r²SCAN+rVV10 gives Sr10Bi3Sb3 (space group P-62m, hexagonal) a current spin polarization of -43 %.
r²SCAN+U predicts that AgNiPd2O6 (space group C2/m) has a current spin polarization of 100 %.